{"compound": "GaAl2Sb2As", "space_group": "Imm2", "method": "DFT-r2SCAN", "unit cell volume (Z = 2) [Å³]": 325.0}
{"compound": "InAl5N6", "space_group": "P3m1", "method": "DFT-PBEsol", "unit cell volume [Å³]": 134.9, "number of atoms in the cell": 12}
{"compound": "YB3O6", "space_group": "Ibam", "method": "DFT-r2SCAN", "unit cell volume [Å³]": 391.6, "number of atoms in the cell": 40}
{"compound": "Sr8Pd2N", "space_group": "C2/m", "method": "r2SCAN+rVV10", "unit cell volume [Å³]": 815.1, "number of atoms in the cell": 22}
{"compound": "Sr2CuGe", "space_group": "R3m", "method": "DFT-PBEsol", "unit cell volume (hexagonal axes) [Å³]": 379.6, "number of atoms in the cell": 12}
{"compound": "Bi2CoTiO6", "space_group": "Pm", "method": "r2SCAN+U", "unit cell volume (10 atoms) [Å³]": 138.6}
{"compound": "LaYNiZn3", "space_group": "Cm", "method": "DFT-PBE", "unit cell volume (Z = 2) [Å³]": 243.8}
{"compound": "BaMnSb2", "space_group": "I4/mmm", "method": "DFT-PBE", "remark": "not the ground state", "unit cell volume (Z = 4) [Å³]": 493.3}
{"compound": "ZrMoNi2Ga2", "space_group": "P-62m", "method": "DFT-PBE", "unit cell volume [Å³]": 266.4, "number of atoms in the cell": 18}
{"compound": "La2ThAl4", "space_group": "Immm", "method": "DFT-r2SCAN", "unit cell volume (14 atoms) [Å³]": 378.7}
{"compound": "Na5HF4", "space_group": "C2/m", "method": "DFT-PBEsol", "unit cell volume (Z = 2) [Å³]": 252.7, "volume per atom [Å³]": 12.63}
{"compound": "HfPtSi", "space_group": "Pnma", "method": "DFT-r2SCAN", "unit cell volume [Å³]": 192.0, "number of atoms in the cell": 12, "volume per atom [Å³]": 16.00}
{"compound": "Au3Ag2In", "space_group": "P-6m2", "method": "DFT-r2SCAN", "unit cell volume (Z = 1) [Å³]": 110.1}
{"compound": "TiMnCoGe", "space_group": "F-43m", "method": "DFT-r2SCAN", "unit cell volume (Z = 4) [Å³]": 191.9}
{"compound": "Ni6TiSi3Ge", "space_group": "Amm2", "method": "MACE-MPA-0 (machine-learned potential)", "unit cell volume [Å³]": 270.0, "number of atoms in the cell": 22}
{"compound": "ZrVN2", "space_group": "P-3m1", "method": "DFT-PBEsol", "unit cell volume (4 atoms) [Å³]": 41.14}
{"compound": "MnAu4Bi", "space_group": "P4/mmm", "method": "DFT-r2SCAN", "unit cell volume [Å³]": 115.6, "number of atoms in the cell": 6}
{"compound": "In2Al2PAs3", "space_group": "R3m", "method": "DFT-PBEsol", "unit cell volume (hexagonal axes, 24 atoms) [Å³]": 475.3}
{"compound": "B4 MgO", "method": "DFT-r2SCAN", "unit cell volume (Z = 2) [Å³]": 47.14}
{"compound": "CdTe", "space_group": "P4_2/mnm", "method": "DFT-PBEsol", "unit cell volume [Å³]": 288.4, "number of atoms in the cell": 8, "volume per atom [Å³]": 36.05}
{"compound": "Ca5Ga2As6", "space_group": "Pbam", "method": "DFT-PBEsol", "unit cell volume [Å³]": 608.7, "number of formula units Z": 2, "volume per atom [Å³]": 23.41}
{"compound": "thenardite (Na2SO4)", "space_group": "Fddd", "method": "SevenNet-l3i5 (machine-learned potential)", "unit cell volume [Å³]": 736.3, "number of atoms in the cell": 56}
{"compound": "CaPu2B10O19", "space_group": "C2", "method": "DFT-r2SCAN", "unit cell volume (Z = 2) [Å³]": 646.4}
{"compound": "TlGaSSe", "space_group": "P6_3mc", "method": "SCAN+rVV10", "unit cell volume (Z = 2) [Å³]": 204.6}
{"compound": "TaPd5Ag2", "space_group": "Fmmm", "method": "MACE-MPA-0 (machine-learned potential)", "unit cell volume (Z = 4) [Å³]": 514.8, "volume per atom [Å³]": 16.09}
{"compound": "Rb3AuI2", "space_group": "Immm", "method": "r2SCAN+rVV10", "unit cell volume [Å³]": 551.9, "number of atoms in the cell": 12}
{"compound": "Fe5Mn3", "space_group": "Im-3m", "method": "MEAM (force field)", "unit cell volume [Å³]": 191.0, "number of formula units Z": 2}
{"compound": "ZrMo5N6", "space_group": "C2/m", "method": "DFT-PBEsol", "unit cell volume [Å³]": 243.5, "number of atoms in the cell": 24, "volume per atom [Å³]": 10.15}
{"compound": "Pb2SnO4", "space_group": "Pbam", "method": "r2SCAN+rVV10", "unit cell volume [Å³]": 479.6, "number of formula units Z": 4}
{"compound": "Tl2Cu2SnS4", "space_group": "Ibam", "method": "MS2", "unit cell volume [Å³]": 812.2, "number of formula units Z": 4}
{"compound": "H4BIO4", "space_group": "P2_1", "method": "r2SCAN+D4", "unit cell volume (20 atoms) [Å³]": 266.0, "volume per atom [Å³]": 13.30}
{"compound": "TaWRu", "space_group": "Amm2", "method": "HSE12", "unit cell volume (Z = 4) [Å³]": 188.6}